## magnesium osmium oxide MgOs2O6 [P21/c, no. 14]
DFT (r2SCAN) results
volume of the conventional unit cell: 193.3 Å³
number of atoms in the cell: 18